Calculated properties

Compound  Symmetry  System  Functional  Remark  Result
Ca<sub>3</sub>AsCl<sub>3</sub>  No. 221  S on the Cl site (S<sub>Cl</sub>)  r2SCAN+rVV10 with HSE06 band edges  further charges may be stable  ε(0/-) − E<sub>v</sub> 0.40 eV; E<sub>c</sub> − ε(0/-) 2.33 eV
K2TeO3  P-3  interstitial H  HSE06  further charges may be stable  ε(+/-) − E<sub>v</sub> 3.39 eV; E<sub>c</sub> − ε(+/-) 1.37 eV
Te<sub>2</sub>O<sub>3</sub>F<sub>2</sub>  No. 2  Al on the Te site (Al<sub>Te</sub>), Wyckoff 2i, at 0.12 0.4 0.22 in direct coordinates  r2SCAN+rVV10 with HSE06 band edges  further charges may be stable  ε(0/-) − E<sub>v</sub> 1.38 eV; E<sub>c</sub> − ε(0/-) 3.28 eV
BaMgBiF  No. 129  H interstitial defect (H<sub>i</sub>)  r2SCAN+rVV10 with HSE06 band edges  further charges may be stable  ε(+/-) − E<sub>v</sub> 0.41 eV; E<sub>c</sub> − ε(+/-) 1.09 eV
zinc-blende Si<sub>0.5</sub>Ge<sub>0.5</sub>  No. 216  F–As complex (F<sub>i</sub>–As<sub>Si</sub>), ordered alloy phase  r2SCAN  As_Si–F_i(+2) can rearrange into a lower defect  ε(2+/0) − E<sub>v</sub> -0.19 eV
SrTiO<sub>3</sub>  No. 167  Ti vacancy defect (Vac<sub>Ti</sub>)  HSE06  further charges may be stable; By its imaginary polar vibration the perfect crystal would distort at 0 K, and these numbers are for the undistorted form  ε(2+/0) − E<sub>v</sub> 1.14 eV; E<sub>c</sub> − ε(2+/0) 2.27 eV; ε(0/4-) − E<sub>v</sub> 1.19 eV; E<sub>c</sub> − ε(0/4-) 2.21 eV
cotunnite HfO<sub>2</sub>  -  H interstitial defect (H<sub>i</sub>)  HSE06  -  ε(+/-) − E<sub>v</sub> 3.92 eV; E<sub>c</sub> − ε(+/-) 1.06 eV
ScTiSbO<sub>6</sub>  No. 163  Ti antisite on the Sc site (Ti<sub>Sc</sub>)  r2SCAN with HSE06 band edges  -  ε(+/0) − E<sub>v</sub> 3.48 eV; E<sub>c</sub> − ε(+/0) 0.95 eV; ε(0/-) − E<sub>v</sub> 3.93 eV; E<sub>c</sub> − ε(0/-) 0.51 eV